Crystal, Space group, Method, Heat of formation [eV atom⁻¹]
Ca2CuSn2As, "R3m, No. 160", DFT (r2SCAN), -0.71